Calculated properties

Task: estimate the BEEF-vdW result for Cd₂ZnC₁₀N₄O₈H₁₄Cl₄ [P1̄].
Answer: cell volume (43 atoms) 568.7 Å³ and volume per atom 13.22 Å³

Q: What does SevenNet-0 (machine-learned potential) give for ordered Sc₀.₅Ga₀.₅N [R3̄m]?
A: The cell volume (hexagonal axes, 12 atoms) is 127.8 Å³ and the volume per atom is 10.65 Å³.